Crystal & Space group & System & Method & Result \\
\hline
Ag7Ge & Fm-3m & +0.5% biaxial strain in the (001) plane & GFN1-xTB (tight binding) & energy relative to the unstrained cell 0.074 meV/atom; mean in-plane stress, positive in tension 0.197 GPa \\
BaMgOPo & P63mc & +2% biaxial strain in the (0001) plane & GGA-PBEsol & energy relative to the unstrained cell 5.399 meV/atom; mean in-plane stress, positive in tension 1.620 GPa \\
triclinic CdGaAlSSe3 & P1, no. 1 & (001) biaxial strain, ε = +2% & GGA-PBEsol & energy relative to the unstrained cell 2.384 meV/atom; mean in-plane stress, positive in tension 0.762 GPa \\
trigonal TiSi3C4 & P3m1, no. 156 & +2.4% uniaxial deformation along [1-100] & GFN1-xTB (tight binding) & energy relative to the unstrained cell 5.909 meV/atom; uniaxial stress, positive in tension 6.976 GPa \\
Hf2VIn & P4/mmm & -0.5% biaxial strain in the (001) plane & MACE-MPA-0 (machine-learned potential) & energy relative to the unstrained cell 0.456 meV/atom; mean in-plane stress, positive in tension -0.713 GPa \\
chalcopyrite ZnSiN2 & - & (110) biaxial strain, ε = +2% & DFT-LDA & energy relative to the unstrained cell 11.30 meV/atom; mean in-plane stress, positive in tension 8.857 GPa \\
CuPt-ordered Ga0.5Al0.5As & - & +1.5% biaxial strain parallel to (0001), zero out-of-plane strain & GGA-PBEsol & energy relative to the unstrained cell 5.104 meV/atom; mean in-plane stress, positive in tension 2.479 GPa \\
tetragonal hafnium iron platinum antimonide (Hf2FePtSb2) & I-42d, no. 122 & (001) biaxial strain, ε = +2.4% & MACE-MPA-0 (machine-learned potential) & energy relative to the unstrained cell 14.02 meV/atom; mean in-plane stress, positive in tension 4.510 GPa \\